First-principles data

With r2SCAN+rVV10, we obtain for Tl2ScPaTe4 (space group P2/m) an energy above hull of 37 meV/atom, a cohesive energy of 4.12 eV/atom, a states at Fermi level of 0.33 per eV per atom, an unenhanced Sommerfeld coefficient of 6.32 mJ/(mol K²), a density of 7.56 g/cm³ and a formation energy with spin-orbit coupling of -0.859 eV/atom. Calculations on Ti2VSi6 (space group C222) with DFT (r2SCAN) yield an energy above hull of 27 meV/atom, a cohesive energy of 5.16 eV/atom, a states at Fermi level of 0.31 per eV per atom, an unenhanced Sommerfeld coefficient of 6.57 mJ/(mol K²) and a density of 4.32 g/cm³. Calculations on CaNiIn (space group Pnma) with DFT (r2SCAN) yield an energy above hull of 58 meV/atom, a cohesive energy of 3.38 eV/atom, a states at Fermi level of 0.54 per eV per atom, an unenhanced Sommerfeld coefficient of 3.81 mJ/(mol K²) and a density of 5.58 g/cm³. Calculations on Ti9NbAl2 (space group P4/mmm) with DFT (r2SCAN) yield an energy above hull of 63 meV/atom, a cohesive energy of 4.78 eV/atom, a states at Fermi level of 1.14 per eV per atom, an unenhanced Sommerfeld coefficient of 32.3 mJ/(mol K²) and a density of 4.73 g/cm³. Calculations on FeRh4In3 (space group P4/mmm) with DFT (r2SCAN) yield an energy above hull of 7 meV/atom, a cohesive energy of 4.64 eV/atom, a states at Fermi level of 0.32 per eV per atom, an unenhanced Sommerfeld coefficient of 6.00 mJ/(mol K²) and a density of 10.74 g/cm³. With r2SCAN+rVV10, we obtain for NbS2 (space group P-6m2) an energy above hull of 0.0 meV/atom, a states at Fermi level of 0.49 per eV per atom, an unenhanced Sommerfeld coefficient of 3.45 mJ/(mol K²) and a density of 4.42 g/cm³. In experiments on NbS2 (phase not stated), the Sommerfeld coefficient is 10.71 mJ/(mol K²) and the density is 4.4 g/cm³. With DFT (r2SCAN), we obtain for MnCoIrSi (space group F-43m) an energy above hull of 0.0 meV/atom, a cohesive energy of 5.50 eV/atom, a states at Fermi level of 0.22 per eV per atom, an unenhanced Sommerfeld coefficient of 2.08 mJ/(mol K²), a density of 11.22 g/cm³ and a formation energy with spin-orbit coupling of -0.557 eV/atom. With DFT (r2SCAN), we obtain for Fe2PtCu (space group Pmmn) an energy above hull of 73 meV/atom, a cohesive energy of 4.85 eV/atom, a states at Fermi level of 0.50 per eV per atom, an unenhanced Sommerfeld coefficient of 4.72 mJ/(mol K²), a density of 11.96 g/cm³ and a formation energy with spin-orbit coupling of -0.114 eV/atom. With DFT (r2SCAN), we obtain for RbPtGe2 (space group Cmcm) an energy above hull of 16 meV/atom, a cohesive energy of 3.92 eV/atom, a states at Fermi level of 0.37 per eV per atom, an unenhanced Sommerfeld coefficient of 3.52 mJ/(mol K²), a density of 7.10 g/cm³ and a formation energy with spin-orbit coupling of -0.361 eV/atom. With DFT (r2SCAN), we obtain for Pt2AgIn (space group Cmmm) an energy above hull of 65 meV/atom, a cohesive energy of 4.48 eV/atom, a states at Fermi level of 0.29 per eV per atom, an unenhanced Sommerfeld coefficient of 2.72 mJ/(mol K²), a density of 15.19 g/cm³ and a formation energy with spin-orbit coupling of -0.289 eV/atom. Calculations on Sc4FeGa (space group P-1) with DFT (r2SCAN) yield an energy above hull of 88 meV/atom, a cohesive energy of 4.16 eV/atom, a states at Fermi level of 0.55 per eV per atom, an unenhanced Sommerfeld coefficient of 7.80 mJ/(mol K²) and a density of 4.08 g/cm³. Calculations on Mg4PtAu2 (space group R-3m) with DFT (r2SCAN) yield an energy above hull of 2 meV/atom, a cohesive energy of 3.43 eV/atom, a states at Fermi level of 0.30 per eV per atom, an unenhanced Sommerfeld coefficient of 4.90 mJ/(mol K²), a density of 8.80 g/cm³ and a formation energy with spin-orbit coupling of -0.665 eV/atom.